{"formula": "ReSeTe", "sg": "F-43m, No. 216", "xc": "PBEsol", "cell volume V (48 atoms) [Å³]": 1051, "volume per atom [Å³]": 21.90}
{"formula": "C14H10In2Cl4O4", "sg": "P-1, No. 2", "xc": "r²SCAN+D3(BJ)", "cell volume V [Å³]": 437.2, "number of atoms in the cell": 34}
{"formula": "rock salt CsCl", "xc": "MACE-MPA-0 (machine-learned potential)", "cell volume V (8 atoms) [Å³]": 349.7}
{"formula": "TiAl2MnO6", "sg": "R3, No. 146", "xc": "PBEsol", "remark": "not the ground state", "cell volume V (hexagonal axes, 30 atoms) [Å³]": 283.2}
{"formula": "SiO2", "sg": "Pnma", "xc": "PBEsol", "cell volume V [Å³]": 102.0, "number of formula units Z": 4}
{"formula": "hcp Ni", "sg": "P6_3/mmc, No. 194", "xc": "revPBE", "cell volume V (2 atoms) [Å³]": 22.06, "volume per atom [Å³]": 11.03}
{"formula": "SiC", "sg": "P3m1, No. 156", "xc": "Tersoff (force field)", "cell volume V [Å³]": 63.28, "number of atoms in the cell": 6}
{"formula": "AgCs5O2Te", "sg": "P4/mmm, No. 123", "xc": "r2SCAN", "cell volume V [Å³]": 355.2, "number of formula units Z": 1, "volume per atom [Å³]": 39.47}
{"formula": "PoAlGaO4", "sg": "I-4m2", "xc": "r2SCAN", "cell volume V [Å³]": 265.1, "number of formula units Z": 2, "volume per atom [Å³]": 18.93}
{"formula": "HfTiSi4", "sg": "P21/m", "xc": "PET-MAD-S 1.6 (machine-learned potential)", "cell volume V [Å³]": 182.2, "number of formula units Z": 2}
{"formula": "Al2Ru", "sg": "I4/mmm, No. 139", "xc": "PBEsol", "cell volume V [Å³]": 82.01, "number of formula units Z": 2}
{"formula": "TlLa2RbSe4", "sg": "P-6m2, No. 187", "xc": "PBEsol", "cell volume V [Å³]": 255.3, "number of formula units Z": 1, "volume per atom [Å³]": 31.92}
{"formula": "CdHg2Te3", "sg": "Cc", "xc": "Stillinger-Weber (force field)", "cell volume V [Å³]": 811.0, "number of atoms in the cell": 24}
{"formula": "thortveitite-type Mg2As2O7", "sg": "C2/m, No. 12", "xc": "r²SCAN+rVV10", "cell volume V (Z = 2) [Å³]": 257.4, "volume per atom [Å³]": 11.70}
{"formula": "Tl3SeO4F", "sg": "I4/mcm", "xc": "CHGNet 0.3.0 (machine-learned potential)", "cell volume V (Z = 4) [Å³]": 727.3}
{"formula": "Sn4Rh2Ni", "sg": "C2/m, No. 12", "xc": "r2SCAN", "cell volume V [Å³]": 271.9, "number of formula units Z": 2}
{"formula": "Ru", "sg": "Cmcm, No. 63", "xc": "optB86b-vdW", "cell volume V [Å³]": 53.95, "number of atoms in the cell": 4, "volume per atom [Å³]": 13.49}
{"formula": "Pb3Si13", "sg": "R3m", "xc": "r2SCAN", "cell volume V (hexagonal axes) [Å³]": 1116, "number of atoms in the cell": 48}
{"formula": "ordered Pt3Si0.25Ge0.75", "sg": "Cm, No. 8", "xc": "PET-OMat-S (machine-learned potential)", "cell volume V [Å³]": 498.6, "number of atoms in the cell": 32, "volume per atom [Å³]": 15.58}
{"formula": "Al3Ac3Y2O12", "sg": "Ia-3d, No. 230", "xc": "r2SCAN", "cell volume V (Z = 8) [Å³]": 2302, "volume per atom [Å³]": 14.39}
{"formula": "Hf2Se3Te", "sg": "Pm, No. 6", "xc": "r²SCAN+D3(BJ)", "cell volume V [Å³]": 161.2, "number of formula units Z": 1}
{"formula": "CSe2", "sg": "P42/mnm", "xc": "r²SCAN+D4", "cell volume V [Å³]": 186.5, "number of atoms in the cell": 6, "volume per atom [Å³]": 31.09}
{"formula": "Sn2PtSr3O9", "sg": "P2_1/c, No. 14", "xc": "r2SCAN", "cell volume V (60 atoms) [Å³]": 778.2}
{"formula": "Al6Cu2NbTi3", "sg": "R3m, No. 160", "xc": "PET-OMat-S (machine-learned potential)", "cell volume V (hexagonal axes, 36 atoms) [Å³]": 551.8, "volume per atom [Å³]": 15.33}